When amorphous Si64Al36 oxide is calculated with r²SCAN+rVV10 (remark: a learned potential made the glass), the mass per unit volume is 2.39 g/cc.